Simulation summary

With PET-OMAD, quasi-harmonic to first order, at constant pressure, on a structure that the potential relaxed and DFT didn't, we obtain for In3 Sb1 Te2 (P-3m1, trigonal) a constant-pressure heat capacity at room temperature from a machine-learning potential of 154.8 J/(mol K). Calculations on NiAs-type VP with a learned potential, quasi-harmonic to first order, at constant pressure, on a structure that the potential relaxed and DFT didn't yield a constant-pressure heat capacity at room temperature from a machine-learning potential of 42.4 J/(mol K). Calculations on I1 P1 Sr2 (R-3m, rhombohedral) with PET-OMAD, quasi-harmonic to first order, at constant pressure (on a structure that the potential relaxed and DFT didn't) yield a constant-pressure heat capacity at room temperature from a machine-learning potential of 99.6 J/(mol K). With PET-OMAD, quasi-harmonic to first order, at constant pressure (on a structure that the potential relaxed and DFT didn't), we obtain for Ba1 O6 Ta2 (Fm-3m, cubic) a constant-pressure heat capacity at room temperature from a machine-learning potential of 180.0 J/(mol K).